Y5AgSi2 (I4/mcm, #140) was studied in DFT (r2SCAN), where its formation energy per atom equals -0.57 eV atom⁻¹. Pb2Ti4O9F2 (C2/m, #12) was studied in DFT (r2SCAN), where its ratio of bulk to shear moduli (K/G) equals 2.15, its longitudinal wave speed cL equals 5.84 km s⁻¹, its transverse acoustic velocity equals 3.13 km s⁻¹, its average acoustic velocity equals 3.50 km s⁻¹, its Debye characteristic temperature equals 449 K and its minimal lattice thermal conductivity (k_min) equals 1.3 W/(m·K). Within hybrid DFT (HSE06), cryolite-type Na3TiF6 is found to have a calculated band gap of 3.36 eV. Within DFT (r2SCAN), Sc6Pt5Al (P2/m) is found to have an elastic constant C11 of 205 GPa, an elastic constant C12 of 115 GPa, an elastic constant C13 of 96.3 GPa, an elastic constant C22 of 161 GPa, an elastic constant C23 of 97.0 GPa and an elastic constant C33 of 179 GPa. LiAg2AsO4 (I-4, #82) was studied in hybrid DFT (HSE06), where its calculated minimum direct band gap equals 2.65 eV and its bandgap calculated with spin–orbit coupling (SOC) equals 2.29 eV. Nb2Rh9Zn (P4/mmm, #123) was studied in DFT (r2SCAN), where its density of states at the Fermi level equals 0.69 per eV per atom. Hf3TaGa2 (Fmm2) was studied in DFT (r2SCAN), where its particle elongation (Gibbs–Wulff construction) equals 1.02, its Wulff shape flatness equals 1.056, its mean surface energy of the equilibrium morphology equals 2.16 J/m2, its 5 nm particle formation energy equals -0.123 eV atom⁻¹ and its sphericity of the Wulff shape equals 0.96. Ag2MnInSe4 (I-4, #82) (300 K) was studied in r2SCAN+rVV10 (remark: metallic, and in good metals electrons carry most of the heat; the lattice part leaves out scattering by electrons, so may be too high), where its κL along a equals 0.90 W/(m·K), its b-axis lattice thermal conductivity equals 0.90 W/(m·K) and its lattice thermal conductivity κl in the c direction equals 0.91 W/(m·K). Within r2SCAN+rVV10, Y4GeSbTe2 (P2/m, #10) is found to have a number of electrons in occupied 4d states per Y atom of 2.0, a number of electrons in occupied 4s states per Ge atom of 1.4, a barycentre of the filled part of the Ge 4s band referenced to the Fermi energy of -8.39 eV, a number of electrons in occupied 4p states per Ge atom of 3.3, a barycentre of the filled part of the Ge 4p band referenced to the Fermi energy of -1.95 eV and a number of electrons in occupied 5s states per Sb atom of 1.5. Within DD-RSH-CAM with spin-orbit coupling, Zr4O5N2 (I4cm) is found to have a calculated bandgap difference (lowest direct − fundamental, DD-RSH-CAM) of 0.17 eV. Ca3Pd2Si4 (C2/m, #12) was studied in DFT (r2SCAN), where its reflectivity for light of wavelength 450 nm equals 46 %, its reflectivity for light of wavelength 550 nm equals 44 %, its reflectivity for light of wavelength 633 nm equals 44 % and its reflectivity for light of wavelength 650 nm equals 46 %. the In0.625Ga0.375As0.5P0.5/InP heterojunction, pseudomorphic on InP(001) was studied in HSE06 with spin–orbit coupling, where its Ec(InP) - Ec(In0.625Ga0.375As0.5P0.5) equals 0.126 eV, its Ev(In0.625Ga0.375As0.5P0.5) - Ev(InP) equals 0.279 eV, its calculated band gap of In0.625Ga0.375As0.5P0.5 equals 0.980 eV and its calculated band gap of InP equals 1.384 eV. CaLa2Cu9 (R-3m) was studied in DFT (r2SCAN), where its mean Bader charge on calcium atoms equals 1.40 e, its mean Bader charge on lanthanum atoms equals 1.12 e and its mean Bader charge on copper atoms equals -0.41 e. Within DFT (r2SCAN), ThMn4Al8 (I4/mmm, #139) is found to have a resistivity × MFP, worst axis of 28.1 ×10⁻¹⁶ Ω m². Y4Rh2Au (R-3m, #166) was studied in DFT (r2SCAN), where its density of states at the Fermi level equals 0.57 per eV per atom. Within DFT (r2SCAN), Ti2Ni2SnSb (I-42d) is found to have a bulk modulus K of 138 GPa.